InAg5Ba6 (Immm, #71) / r2SCAN / ε′(633 nm) 1.2 / Im(ε) at 633 nm 5.2